Computed values

When NiPd<sub>2</sub>Sc<sub>5</sub> (Pbam) is calculated with r2SCAN meta-GGA, the width of hyperbolic range is 0.00 eV and the mean interband ε2 from 800 to 2500 nm is 36.

When CuSrZn<sub>2</sub> (R-3m) is calculated with r2SCAN meta-GGA, the width of hyperbolic range is 0.00 eV and the mean interband ε2 from 800 to 2500 nm is 18.